Simulation summary

Formula	Symmetry	Theory	Result
Mg2GeZnO4	P4mm	SevenNet-l3i5 (machine-learned potential)	unit cell volume (8 atoms) 98.20 Å³
CrRh6Ga	P4/mmm	DFT-r2SCAN	unit cell volume 108.9 Å³; number of formula units Z 1; volume per atom 13.61 Å³
TiTa4W3	R3m	DFT-r2SCAN	volume of the unit cell (hexagonal axes, 24 atoms) 405.8 Å³; volume per atom 16.91 Å³
YCu2ScTe4	P2/m	r2SCAN+rVV10	conventional cell volume 215.0 Å³; number of formula units Z 1
Hf4CN3	Pmmm	DFT (LDA)	volume of the unit cell (Z = 1) 90.97 Å³; volume per atom 11.37 Å³
full-Heusler Fe2NbGa	Fm-3m	DFT-r2SCAN	unit cell volume 216.5 Å³; number of atoms in the cell 16; volume per atom 13.53 Å³
RuMoN2	P4/mmm	MACE-MPA-0 (machine-learned potential)	volume of the conventional unit cell (4 atoms) 40.11 Å³
V3IrRh2	C2/m	OFR2	unit cell volume (Z = 2) 160.3 Å³
HfS2 (hafnium disulfide)	Fd-3m	DFT (LDA)	unit-cell volume 1020 Å³; number of formula units Z 16; volume per atom 21.24 Å³
FeAl(BO3)2	R32	r2SCAN+U	volume of the conventional unit cell (hexagonal axes, Z = 6) 507.6 Å³
ordered Zr0.5Ti0.5I4	P2	PET-OMAD-S+D3(BJ) (machine-learned potential)	volume of the unit cell 340.1 Å³; number of atoms in the cell 10; volume per atom 34.01 Å³
Mg3CuAg2	P4/mmm	r2SCAN+SOC	cell volume (6 atoms) 102.6 Å³; volume per atom 17.10 Å³
Hf2Ni2GaBi	P-4m2	DFT-r2SCAN	conventional cell volume 109.0 Å³; number of formula units Z 1
4H-silver	-	DFT-PBEsol	volume of the unit cell 66.73 Å³; number of atoms in the cell 4; volume per atom 16.68 Å³
Y3HgSe2	Immm	DFT-r2SCAN	unit cell volume 304.6 Å³; number of formula units Z 2
K	Im-3m	DFT-r2SCAN	cell volume V 152.9 Å³; number of atoms in the cell 2